With r2SCAN+rVV10, we obtain for amorphous B46Si31Zr23 oxide (remark: a learned potential made the glass; this method failed its lab check; its conductivities tend to be low) an Allen-Feldman thermal conductivity at 100 K of 0.353 W m⁻¹ K⁻¹, an Allen-Feldman thermal conductivity at 150 K of 0.464 W m⁻¹ K⁻¹, an Allen-Feldman thermal conductivity at 200 K of 0.540 W m⁻¹ K⁻¹, an Allen-Feldman thermal conductivity at 250 K of 0.596 W m⁻¹ K⁻¹, an Allen-Feldman thermal conductivity at 400 K of 0.703 W m⁻¹ K⁻¹ and an Allen-Feldman thermal conductivity at 500 K of 0.746 W m⁻¹ K⁻¹.
Calculations on amorphous In84Sn6Ga5Zn5 oxide with r2SCAN+rVV10 (remark: a learned potential made the glass; this method failed its lab check; its conductivities tend to be low) yield an Allen-Feldman thermal conductivity at 100 K of 0.449 W m⁻¹ K⁻¹, an Allen-Feldman thermal conductivity at 150 K of 0.591 W m⁻¹ K⁻¹, an Allen-Feldman thermal conductivity at 200 K of 0.689 W m⁻¹ K⁻¹, an Allen-Feldman thermal conductivity at 250 K of 0.755 W m⁻¹ K⁻¹, an Allen-Feldman thermal conductivity at 400 K of 0.854 W m⁻¹ K⁻¹ and an Allen-Feldman thermal conductivity at 500 K of 0.883 W m⁻¹ K⁻¹.
With r2SCAN+rVV10, we obtain for glassy Al11.3Si11.3Mg9.8P5.3O62.4 (remark: a learned potential made the glass; this method failed its lab check; its conductivities tend to be low) an Allen-Feldman thermal conductivity at 600 K of 1.19 W m⁻¹ K⁻¹.
With r2SCAN+rVV10, we obtain for amorphous Ge25Si8Se53Te14 (remark: a learned potential made the glass; this method failed its lab check; its conductivities tend to be low) an Allen-Feldman thermal conductivity at 100 K of 0.129 W m⁻¹ K⁻¹, an Allen-Feldman thermal conductivity at 150 K of 0.136 W m⁻¹ K⁻¹, an Allen-Feldman thermal conductivity at 200 K of 0.140 W m⁻¹ K⁻¹, an Allen-Feldman thermal conductivity at 250 K of 0.141 W m⁻¹ K⁻¹, an Allen-Feldman thermal conductivity at 400 K of 0.143 W m⁻¹ K⁻¹ and an Allen-Feldman thermal conductivity at 500 K of 0.144 W m⁻¹ K⁻¹.
With r2SCAN+rVV10, we obtain for glassy germanium-tellurium-sulfur (43 at.% Ge, 17 at.% Te and 40 at.% S) (remark: a learned potential made the glass; this method failed its lab check; its conductivities tend to be low) an Allen-Feldman thermal conductivity at 100 K of 0.158 W m⁻¹ K⁻¹, an Allen-Feldman thermal conductivity at 150 K of 0.172 W m⁻¹ K⁻¹, an Allen-Feldman thermal conductivity at 200 K of 0.179 W m⁻¹ K⁻¹, an Allen-Feldman thermal conductivity at 250 K of 0.183 W m⁻¹ K⁻¹, an Allen-Feldman thermal conductivity at 400 K of 0.187 W m⁻¹ K⁻¹ and an Allen-Feldman thermal conductivity at 500 K of 0.188 W m⁻¹ K⁻¹.
With r2SCAN+rVV10, we obtain for amorphous As23Te77 (remark: a learned potential made the glass; this method failed its lab check; its conductivities tend to be low) an Allen-Feldman thermal conductivity at 600 K of 0.137 W m⁻¹ K⁻¹.
With r2SCAN+rVV10, we obtain for amorphous Si20In13Te67 (remark: a learned potential made the glass; this method failed its lab check; its conductivities tend to be low) an Allen-Feldman thermal conductivity at 100 K of 0.106 W m⁻¹ K⁻¹, an Allen-Feldman thermal conductivity at 150 K of 0.110 W m⁻¹ K⁻¹, an Allen-Feldman thermal conductivity at 200 K of 0.112 W m⁻¹ K⁻¹, an Allen-Feldman thermal conductivity at 250 K of 0.113 W m⁻¹ K⁻¹, an Allen-Feldman thermal conductivity at 400 K of 0.114 W m⁻¹ K⁻¹ and an Allen-Feldman thermal conductivity at 500 K of 0.114 W m⁻¹ K⁻¹.
Calculations on glassy ITZO (Zn:In:Sn = 79:13:8) with r2SCAN+rVV10 (remark: a learned potential made the glass; this method failed its lab check; its conductivities tend to be low) yield an Allen-Feldman thermal conductivity at 100 K of 0.477 W m⁻¹ K⁻¹, an Allen-Feldman thermal conductivity at 150 K of 0.612 W m⁻¹ K⁻¹, an Allen-Feldman thermal conductivity at 200 K of 0.701 W m⁻¹ K⁻¹, an Allen-Feldman thermal conductivity at 250 K of 0.762 W m⁻¹ K⁻¹, an Allen-Feldman thermal conductivity at 400 K of 0.851 W m⁻¹ K⁻¹ and an Allen-Feldman thermal conductivity at 500 K of 0.877 W m⁻¹ K⁻¹.
With r2SCAN+rVV10, we obtain for amorphous Ti50La26Si24 oxide (remark: a learned potential made the glass; this method failed its lab check; its conductivities tend to be low) an Allen-Feldman thermal conductivity at 100 K of 0.407 W m⁻¹ K⁻¹, an Allen-Feldman thermal conductivity at 150 K of 0.570 W m⁻¹ K⁻¹, an Allen-Feldman thermal conductivity at 200 K of 0.688 W m⁻¹ K⁻¹, an Allen-Feldman thermal conductivity at 250 K of 0.773 W m⁻¹ K⁻¹, an Allen-Feldman thermal conductivity at 400 K of 0.915 W m⁻¹ K⁻¹ and an Allen-Feldman thermal conductivity at 500 K of 0.961 W m⁻¹ K⁻¹.
With r2SCAN+rVV10, we obtain for glassy In19Sn13.1Ge4.4O63.5 (remark: a learned potential made the glass; this method failed its lab check; its conductivities tend to be low) an Allen-Feldman thermal conductivity at 100 K of 0.424 W m⁻¹ K⁻¹, an Allen-Feldman thermal conductivity at 150 K of 0.558 W m⁻¹ K⁻¹, an Allen-Feldman thermal conductivity at 200 K of 0.652 W m⁻¹ K⁻¹, an Allen-Feldman thermal conductivity at 250 K of 0.718 W m⁻¹ K⁻¹, an Allen-Feldman thermal conductivity at 400 K of 0.820 W m⁻¹ K⁻¹ and an Allen-Feldman thermal conductivity at 500 K of 0.851 W m⁻¹ K⁻¹.
With r2SCAN+rVV10, we obtain for glassy Zn27.4In7.5Ge6.6Ga2.6O55.8 (remark: a learned potential made the glass; this method failed its lab check; its conductivities tend to be low) an Allen-Feldman thermal conductivity at 100 K of 0.451 W m⁻¹ K⁻¹, an Allen-Feldman thermal conductivity at 150 K of 0.574 W m⁻¹ K⁻¹, an Allen-Feldman thermal conductivity at 200 K of 0.653 W m⁻¹ K⁻¹, an Allen-Feldman thermal conductivity at 250 K of 0.706 W m⁻¹ K⁻¹, an Allen-Feldman thermal conductivity at 400 K of 0.786 W m⁻¹ K⁻¹ and an Allen-Feldman thermal conductivity at 500 K of 0.809 W m⁻¹ K⁻¹.
With r2SCAN+rVV10, we obtain for glassy ITO (Sn:In = 65:35) (remark: a learned potential made the glass; this method failed its lab check; its conductivities tend to be low) an Allen-Feldman thermal conductivity at 100 K of 0.437 W m⁻¹ K⁻¹, an Allen-Feldman thermal conductivity at 150 K of 0.581 W m⁻¹ K⁻¹, an Allen-Feldman thermal conductivity at 200 K of 0.682 W m⁻¹ K⁻¹, an Allen-Feldman thermal conductivity at 250 K of 0.753 W m⁻¹ K⁻¹, an Allen-Feldman thermal conductivity at 400 K of 0.864 W m⁻¹ K⁻¹ and an Allen-Feldman thermal conductivity at 500 K of 0.898 W m⁻¹ K⁻¹.